Computed values

HSE06 hybrid DFT predicts that the (100) surface plane of Sn4Se3S in Pm (outermost layer Sn, subsurface Se, from the bulk band edges) has a surface electron affinity (EA) of 3.58 eV.